Computed values

crystal & symmetry & theory & result \\
\hline
CoNb2Si2 & C2/m & r²SCAN & elastic stiffness constant C44 147 GPa; elastic stiffness constant C55 123 GPa; elastic stiffness constant C66 140 GPa; elastic stiffness constant C15 9.4 GPa; elastic stiffness constant C25 -1.1 GPa; elastic stiffness constant C35 5.2 GPa \\
MgFeRh4Zn2 & P4/mmm & r²SCAN & elastic stiffness constant C11 311 GPa; elastic stiffness constant C12 91.3 GPa; elastic stiffness constant C13 140 GPa; elastic stiffness constant C33 250 GPa; elastic stiffness constant C44 108 GPa; elastic stiffness constant C66 55.4 GPa \\
AuRh4Ti3 & R-3m & r²SCAN & elastic stiffness constant C11 303 GPa; elastic stiffness constant C12 188 GPa; elastic stiffness constant C13 153 GPa; elastic stiffness constant C33 290 GPa; elastic stiffness constant C44 29.0 GPa; elastic stiffness constant C14 -37.6 GPa \\
ZnVO3 & Cmcm & r2SCAN+U & elastic stiffness constant C44 18.5 GPa; elastic stiffness constant C55 11.7 GPa; elastic stiffness constant C66 17.4 GPa \\
C6H6NO6P & P21 & r2SCAN+rVV10 & elastic stiffness constant C46 -0.3 GPa \\
Ag3Mg & P63/mmc & r²SCAN & elastic stiffness constant C11 135 GPa; elastic stiffness constant C12 71.6 GPa; elastic stiffness constant C13 56.0 GPa; elastic stiffness constant C33 156 GPa; elastic stiffness constant C44 22.2 GPa \\
Pb4Zr3TiO12 & Cm & r²SCAN & elastic stiffness constant C46 15.7 GPa \\
Ge4InPd2Y4 & C2/m & r²SCAN & elastic stiffness constant C44 71.0 GPa; elastic stiffness constant C55 43.1 GPa; elastic stiffness constant C66 63.0 GPa; elastic stiffness constant C15 -10.4 GPa; elastic stiffness constant C25 10.2 GPa; elastic stiffness constant C35 6.9 GPa \\